Computed values

Within GGA-PBEsol, cubic NiAlSn (F-43m) is found to have a volume of the conventional unit cell (Z = 4) of 203.0 Å³.
Within PET-OMAD-S (machine-learned potential), monoclinic Sn4SiGe3 (Cm) is found to have a volume of the unit cell of 449.1 Å³ and a number of formula units Z of 2.
Within r²SCAN+U, orthorhombic LiNiTiO4 (Imma) is found to have a unit-cell volume of 282.8 Å³ and a number of formula units Z of 4.
Within rSCAN, cubic SnTiBr6 (Fm-3m) is found to have a volume of the conventional unit cell (32 atoms) of 1280 Å³ and a volume per atom of 40.01 Å³.
Within Stillinger-Weber (force field), trigonal Cd4S3Se (P3m1) is found to have a conventional cell volume of 408.4 Å³ and a number of atoms in the cell of 16.
spinel FeCr2S4 (Fd-3m) was studied in LAK, where its cell volume V equals 1036 Å³, its number of formula units Z equals 8 and its volume per atom equals 18.49 Å³.
Within LDA, monoclinic La4C4SO3 (Cm) is found to have a unit cell volume (24 atoms) of 427.0 Å³ and a volume per atom of 17.79 Å³.
Within GFN1-xTB (tight binding), monoclinic Nb2W2S5TeSe2 (Pm) (remark: doubtful: it relaxed to a cell whose proportions differ from the given one's by over 8%) is found to have a conventional cell volume of 207.3 Å³ and a number of atoms in the cell of 12.
Within PET-OMAD-S+D3(BJ) (machine-learned potential), orthorhombic TlOBr (Pmmn) is found to have a cell volume V (6 atoms) of 130.7 Å³ and a volume per atom of 21.78 Å³.
Within LDA, cubic NiAlSb (F-43m) is found to have a unit-cell volume of 199.3 Å³ and a number of formula units Z of 4.
Within SevenNet-0 (machine-learned potential), cubic Ca3PCl3 is found to have a cell volume (Z = 1) of 187.7 Å³.
triclinic K2Sn2Se5O (P1) was studied in MACE-MPA-0 (machine-learned potential), where its unit cell volume (10 atoms) equals 318.1 Å³.
Al4Se3S (P3m1) was studied in PBE+D3(BJ), where its conventional cell volume equals 190.0 Å³, its number of atoms in the cell equals 8 and its volume per atom equals 23.75 Å³.
monoclinic TiSiN2O (Cc) was studied in GGA-PBE, where its unit cell volume equals 287.9 Å³, its number of formula units Z equals 4 and its volume per atom equals 14.39 Å³.
Within r²SCAN, trigonal Ba3Nb2TiO9 (P-3m1) is found to have a unit cell volume (15 atoms) of 201.7 Å³.
hexagonal YNiAl (P-62m) was studied in r²SCAN, where its unit cell volume (Z = 3) equals 162.4 Å³.